Calculated properties

formula & symmetry & case & theory & electronic specific-heat coefficient γ [mJ/(mol K²)] \\
\hline
Zr4Cr2IrRh & P4/mmm & on the lattice of Nb4Cr2IrRh & PBEsol+DMFT & 21.096 \\
CoRh₂Ir₈ & C2/m & (001) facet, 5.8 Å slab & PBEsol+DMFT & 69.23 \\